DFT (r2SCAN) gives LaNiAgP2 [P4/nmm] a lightness in the CIE L*a*b* color space of 72, a CIE a* of -3, a b* (CIELAB color) of -1 and a C*ab of 3.

DFT (r2SCAN) gives Ti4ZnAlN2 [P-6m2] a lightness in the CIE L*a*b* color space of 75, a CIE a* of -1, a b* (CIELAB color) of -2 and a C*ab of 2.

DFT (r2SCAN) gives Cr2Ni9Rh [P4/mmm] a lightness in the CIE L*a*b* color space of 83, a CIE a* of 1, a b* (CIELAB color) of -1 and a C*ab of 2.

DFT (r2SCAN) predicts that ScGe2 [Cmcm] has a lightness in the CIE L*a*b* color space of 78, a CIE a* of 4, a b* (CIELAB color) of 1 and a C*ab of 4.

DFT (r2SCAN) gives Nb2Ru2In [Cmcm] a lightness in the CIE L*a*b* color space of 81, a CIE a* of -1, a b* (CIELAB color) of 0.00 and a C*ab of 1.

DFT (r2SCAN) gives Ba4CaMg3 [Pmmm] a lightness in the CIE L*a*b* color space of 75, a CIE a* of 0.00, a b* (CIELAB color) of 1 and a C*ab of 1.

DFT (r2SCAN) gives Hf4CO [P21/c] a lightness in the CIE L*a*b* color space of 71, a CIE a* of 3, a b* (CIELAB color) of 2 and a C*ab of 3.

DFT (r2SCAN) predicts that Sc4Pd2CuIn [R-3m] has a lightness in the CIE L*a*b* color space of 67, a CIE a* of 3, a b* (CIELAB color) of 5 and a C*ab of 6.

DFT (r2SCAN) predicts that La2RhGe [P21/m] has a lightness in the CIE L*a*b* color space of 73, a CIE a* of 3, a b* (CIELAB color) of 0.00 and a C*ab of 3.

DFT (r2SCAN) predicts that Y2Pt3AgGe4 [P-4m2] has a lightness in the CIE L*a*b* color space of 72, a CIE a* of 8, a b* (CIELAB color) of 2 and a C*ab of 8.

DFT (r2SCAN) predicts that Hf2NiPd3Al2 [P3m1] has a lightness in the CIE L*a*b* color space of 68, a CIE a* of -1, a b* (CIELAB color) of -7 and a C*ab of 7.

DFT (r2SCAN) predicts that YPtCu [P-6m2] has a lightness in the CIE L*a*b* color space of 78, a CIE a* of -1, a b* (CIELAB color) of 1 and a C*ab of 1.